According to vdW-DF-cx, InGaN$_2$ (indium gallium nitride) (space group P3m1) has a conventional cell volume of 110.3 Å³ and a number of atoms in the cell of 8. According to GFN1-xTB (tight binding), NbMoS$_2$Se$_2$ (space group P3m1) has a conventional cell volume of 105.9 Å³ and a number of atoms in the cell of 6. According to HSE06, Rb$_2$AgAuTe$_2$ (rubidium silver gold telluride) (space group P-6m2) has a conventional cell volume (6 atoms) of 208.2 Å³ and a volume per atom of 34.71 Å³. According to SevenNet-l3i5 (machine-learned potential), the Hf-Mo-Co compound HfMoCo$_4$ (space group F-43m) has a conventional cell volume (Z = 4) of 307.4 Å³. According to r²SCAN+rVV10, the Mg-Bi compound Mg$_{11}$Bi$_8$ (space group P-3m1) has a conventional cell volume (19 atoms) of 548.0 Å³ and a volume per atom of 28.84 Å³. At the SevenNet-l3i5 (machine-learned potential) level, BaCuF$_6$ (barium copper fluoride) (space group R-3m) shows a conventional cell volume (hexagonal axes, Z = 3) of 343.2 Å³. At the r²SCAN level, Cs$_2$CaGeCl$_6$ (space group Fm-3m) shows a conventional cell volume (Z = 4) of 1233 Å³. At the PBEsol level, TaAsS (space group P2$_1$/c) shows a conventional cell volume (12 atoms) of 213.7 Å³. At the vdW-DF-C09 level, Cd$_4$HgSe$_5$ (cadmium mercury selenide) (space group Cm) shows a conventional cell volume of 560.9 Å³ and a number of formula units Z of 2. According to r²SCAN+rVV10, YCuSnSe$_3$ (yttrium copper tin selenide) (space group P2$_1$/m) has a conventional cell volume of 290.5 Å³ and a number of formula units Z of 2. At the PBEsol level, lanthanum yttriate (LaYO$_3$) (space group P-6m2) shows a conventional cell volume (Z = 1) of 101.3 Å³ and a volume per atom of 20.26 Å³. At the r²SCAN level, BeCd$_5$S$_4$Te$_2$ (space group P3m1) shows a conventional cell volume of 317.9 Å³ and a number of atoms in the cell of 12.